HSE run on Ca2SbH (Cmcm, orthorhombic) finished: magnetic moment per atom = 0.0 μB per atom
GGA-PBE run on AlOF (Pmmn) finished: magnetic moment per atom = 0.0 μB per atom
GGA-PBE run on lutetium copper germanide (LuCuGe) (P63mc, hexagonal) finished: magnetic moment per atom = 0.0 μB per atom
r²SCAN run on lutetium copper germanide (LuCu2Ge2) (I4/mmm, tetragonal) finished: magnetic moment per atom = 0.0 μB per atom
r²SCAN run on Ni5PtZn2 (P-4m2) finished: magnetic moment per atom = 0.4 μB per atom
r²SCAN run on lithium niobium vanadium oxide (LiNbVO3) (P63mc, hexagonal) finished: magnetic moment per atom = 0.0 μB per atom
r²SCAN run on titanium tungsten nitride (Ti2WN3) (P-62m, hexagonal) finished: magnetic moment per atom = 0.1 μB per atom
r²SCAN+rVV10 run on NaLiI3 (C2/m) finished: magnetic moment per atom = 0.0 μB per atom
r²SCAN run on Ta3Ru4Rh2B6 (P1) finished: magnetic moment per atom = 0.0 μB per atom
r²SCAN run on HfTiO4 (P2/c) finished: magnetic moment per atom = 0.0 μB per atom
GGA-PBE run on intermetallic MgZr3Cu4 (Im-3m, cubic) finished: magnetic moment per atom = 0.0 μB per atom
r²SCAN run on Mo5GeB2 (I4/mcm) finished: magnetic moment per atom = 0.0 μB per atom